{"compound": "tetragonal In₃Ga₂P₅", "space_group": "I4̄m2, no. 119", "method": "PBE", "cell volume V [Å³]": 481.3, "number of formula units Z": 2}
{"compound": "trigonal AuNiBi₂", "space_group": "P3̄m1, no. 164", "method": "vdW-DF-C09", "cell volume V (Z = 1) [Å³]": 89.73}
{"compound": "NaBiHf2O6", "space_group": "I-42m", "method": "PET-OMat-S (machine-learned potential)", "cell volume V [Å³]": 267.4, "number of atoms in the cell": 20}
{"compound": "Y2ZrN3", "space_group": "P-3m1", "method": "BLYP", "cell volume V [Å³]": 84.85, "number of atoms in the cell": 6, "volume per atom [Å³]": 14.14}
{"compound": "Al", "method": "LDA", "cell volume V (4 atoms) [Å³]": 63.35}
{"compound": "monoclinic SrTa₂O₆", "space_group": "C2/m, no. 12", "method": "HSE06", "cell volume V [Å³]": 265.3, "number of atoms in the cell": 18}
{"compound": "chalcopyrite BeSnP₂", "method": "r2SCAN+rVV10", "cell volume V [Å³]": 315.4, "number of formula units Z": 4}
{"compound": "cubic TaGe", "space_group": "F4̄3m, no. 216", "method": "MACE-MPA-0 (machine-learned potential)", "cell volume V (8 atoms) [Å³]": 193.6}
{"compound": "tetragonal La₂O₂Te", "space_group": "I4/mmm, no. 139", "method": "SevenNet-l3i5 (machine-learned potential)", "cell volume V (10 atoms) [Å³]": 225.9}
{"compound": "Mg6CdZnS8", "space_group": "P4/mmm", "method": "PBEsol", "cell volume V [Å³]": 280.8, "number of atoms in the cell": 16, "volume per atom [Å³]": 17.55}
{"compound": "monoclinic YScAl₂N₄", "space_group": "P2/m, no. 10", "method": "PBE", "cell volume V [Å³]": 86.96, "number of atoms in the cell": 8}
{"compound": "rhombohedral MnSeS", "space_group": "R3m, no. 160", "method": "r2SCAN+rVV10", "cell volume V (hexagonal axes) [Å³]": 179.4, "number of formula units Z": 3}
{"compound": "trigonal KAl₃SnP₄", "space_group": "P3m1, no. 156", "method": "r2SCAN+rVV10", "cell volume V [Å³]": 209.4, "number of atoms in the cell": 9, "volume per atom [Å³]": 23.27}
{"compound": "tetragonal Si₂GeSn", "space_group": "P4̄m2, no. 115", "method": "PBE", "cell volume V [Å³]": 99.67, "number of atoms in the cell": 4, "volume per atom [Å³]": 24.92}
{"compound": "monoclinic HfTa₂C₃", "space_group": "C2/m, no. 12", "method": "PBE", "cell volume V (24 atoms) [Å³]": 278.4}
{"compound": "orthorhombic BiCuO₂", "space_group": "Immm, no. 71", "method": "r²SCAN", "cell volume V (16 atoms) [Å³]": 263.7}
{"compound": "PtCoSi", "space_group": "F-43m", "method": "HSE06", "cell volume V [Å³]": 161.3, "number of atoms in the cell": 12, "volume per atom [Å³]": 13.44}
{"compound": "WSi2", "space_group": "Fddd", "method": "MACE-MPA-0 (machine-learned potential)", "cell volume V [Å³]": 322.2, "number of atoms in the cell": 24, "volume per atom [Å³]": 13.43}
{"compound": "cubic GeNiSi", "space_group": "F4̄3m, no. 216", "method": "PBE", "cell volume V (12 atoms) [Å³]": 176.4}
{"compound": "alpha-Sn", "method": "PBE", "cell volume V [Å³]": 292.1, "number of atoms in the cell": 8, "volume per atom [Å³]": 36.51}
{"compound": "Pb2Sn2Se2STe", "space_group": "Pmmm", "method": "mBEEF", "cell volume V (8 atoms) [Å³]": 230.9}
{"compound": "cubic Be₄ON₂", "space_group": "Fd3̄m, no. 227", "method": "r2SCAN+rVV10", "cell volume V (Z = 8) [Å³]": 386.4}
{"compound": "In2Ga2P3Sb", "space_group": "Cmm2", "method": "r²SCAN", "cell volume V [Å³]": 399.8, "number of formula units Z": 2}
{"compound": "Cd2Sn2SbP3", "space_group": "C2", "method": "HSE06", "cell volume V [Å³]": 441.1, "number of formula units Z": 2, "volume per atom [Å³]": 27.57}
{"compound": "cubic Ba₄As", "space_group": "Pm3̄m, no. 221", "method": "LDA", "cell volume V [Å³]": 255.1, "number of formula units Z": 1}
{"compound": "tetragonal Pt₄Pd₆LiAu", "space_group": "I4/mmm, no. 139", "method": "MACE-MPA-0 (machine-learned potential)", "cell volume V (24 atoms) [Å³]": 371.7}
{"compound": "orthorhombic Bi₃Sb₂Se", "space_group": "Immm, no. 71", "method": "r²SCAN", "cell volume V (Z = 2) [Å³]": 371.0}
{"compound": "tetragonal CaLiAs", "space_group": "I4/mmm, no. 139", "method": "r²SCAN", "cell volume V (12 atoms) [Å³]": 263.0}
{"compound": "FeIr5", "space_group": "C2/m", "method": "revTPSS", "cell volume V [Å³]": 163.4, "number of atoms in the cell": 12}
{"compound": "orthorhombic BaFe₂PAs", "space_group": "Fmm2, no. 42", "method": "PET-OMat-S (machine-learned potential)", "cell volume V (20 atoms) [Å³]": 383.6}
{"compound": "cubic B₄PN₃", "space_group": "P4̄3m, no. 215", "method": "PBE", "cell volume V [Å³]": 59.17, "number of formula units Z": 1}
{"compound": "B20 PtGa", "method": "r²SCAN", "cell volume V (8 atoms) [Å³]": 119.0, "volume per atom [Å³]": 14.88}